r2SCAN+U predicts that BaV(PO4)2 [P-1, No. 2] has a Curie temperature of 4.7 K, a mean field temperature of 9.9 K, a Curie Weiss temperature of 9.9 K, a magnon bandwidth of 7.9 meV, a spin wave stiffness of 5.4 meV Å² and an exchange stiffness of 0.01 pJ/m.

PET-OMAD-S (machine-learned potential) predicts that AgAlSiTe4 [I-4, No. 82] has a shear modulus (Hill average) of 19.37 GPa, a Young's modulus (Hill average) of 48.49 GPa, an elastic constant C11 of 46.00 GPa, an elastic constant C12 of 22.83 GPa, an elastic constant C13 of 25.58 GPa and an elastic constant C33 of 54.19 GPa.